O2Ru(221) slab [Pbcn] | r2SCAN | work function: 5.5 eV; vs expt.: O2Ru (P42/mnm): work function = 5.1 eV
strontium-intercalated graphite (C6Sr), (0001)-oriented surface, Sr termination above 6 C | r2SCAN | work function: 3.0 eV
CRe2Ta3(310) slab [P4_132] | r2SCAN | work function: 4.4 eV
LaZnAsN [R3m], (11-20) surface, 7.9 Å film | PBEsol | work function: 4.0 eV
Ca2InIr2(011) slab [Immm], half a layer of In termination above CaIr | r2SCAN | work function: 3.6 eV
In4Pt2Y5(401) slab [Pbam] | r2SCAN | work function: 3.5 eV
Ca2Ir2Ni(100) slab [Immm], 10.8 Å film | PBEsol | work function: 3.4 eV
B12Y(110) slab [Fm-3m], half a layer of YB2 termination above 5 B | r2SCAN | work function: 3.6 eV; vs expt.: B12Y (Fm-3m): work function = 4.59 eV (298 K)
CdSn4Te5(100) slab [I4/m], 4.9 Å film | HSE06 | work function: 4.2 eV
Al7Ba2Si(001) slab [P-4m2], half a layer of Ba termination above Al and 2 Al | r2SCAN | work function: 2.5 eV
Cu5GdIn(01-18) slab [R-3m] | r2SCAN | work function: 4.1 eV
CeP2Ru2(100) slab [I4/mmm], 4.0 Å film | PBEsol | work function: 4.1 eV
Se5Y(021) slab [Cmcm] | r2SCAN+rVV10 | work function: 5.7 eV
BFe6Ge2(11-20) slab [P-62m], 2 Fe termination above Ge2B | r2SCAN | work function: 4.1 eV
Sc7Si2Te2(001) slab [Imm2], Te termination above 2 Sc | r2SCAN | work function: 3.6 eV
Heusler AlCo2Nb(111) slab | r2SCAN | work function: 4.5 eV
Sn4S5 [I4/m], (211) surface | r2SCAN+rVV10 | work function: 4.3 eV
Au4Cd2Ce(110) slab [I4/mmm], half a layer of Au termination above 2 Cd | r2SCAN | work function: 4.2 eV
PTi2(001) slab [Pnma] | r2SCAN | work function: 3.9 eV
TaNb2O6 [P42/mnm], (101) surface, 8.6 Å film | PBEsol | work function: 4.3 eV
kravtsovite (Ag2PdS), (010)-oriented surface | r2SCAN+rVV10 | work function: 4.6 eV
A15 Mo3Sn(211) slab | r2SCAN | work function: 4.3 eV
SrTl3(111) slab [Pm-3m], 16.9 Å film | HSE06 (remark: doubtful: the cells may differ in a second way, such as a distortion that only some of them made, so their differences needn't come from the stated change) | work function: 3.1 eV
Co4CuGaS8(110) slab [F-43m], half a layer of S termination above 2 Co | r2SCAN | work function: 5.3 eV